YNb₄N₆ in Cmcm, orthorhombic by DFT-r2SCAN -> E_form -1.38 eV/atom
Sr₂PdH₄ in Pnma, orthorhombic by DFT-r2SCAN -> static k value 14.0
SrCdO₂ in R3̄m, rhombohedral by DFT-r2SCAN -> V/N 20.1 Å³/atom
scheelite-type rubidium pertechnetate by r2SCAN+SOC -> valence-band spin splitting Δ_v 0.00 meV, spin-splitting coefficient α_VB 0.00 eV Å, CB spin splitting 0.00 meV, spin-splitting parameter α of the conduction band 0.00 eV Å
SrAlSi₅O₂N₇ in P1, triclinic by DFT-r2SCAN (remark: signs depend on the cell's orientation) -> piezoelectric coefficient e31 -0.47 C/m2, piezoelectric coefficient e32 0.58 C/m2, piezoelectric coefficient e33 -0.04 C/m2, piezoelectric coefficient e34 0.81 C/m2, piezoelectric coefficient e35 0.41 C/m2, piezoelectric coefficient e36 -0.07 C/m2
tetragonal NbPd₃ (101)/trigonal CaMg₂As₂ (0001) Schottky contact by r2SCAN+rVV10 with HSE06 band edges (remark: this method failed a lab check: a barrier's change between two metals on one substrate) -> n-type barrier height 0.662 eV, p-type barrier height 1.18 eV
double perovskite Ba₂YReO₆ by DFT-r2SCAN -> 450 nm reflectance 15 %, 550 nm reflectance 13 %, 633 nm reflectance 12 %, 650 nm reflectance 11 %
Nd₂CoPtO₆ in P2₁/c, monoclinic by r2SCAN+U -> elastic stiffness constant C11 232 GPa, elastic stiffness constant C12 157 GPa, elastic stiffness constant C13 135 GPa, elastic stiffness constant C22 236 GPa, elastic stiffness constant C23 154 GPa, elastic stiffness constant C33 260 GPa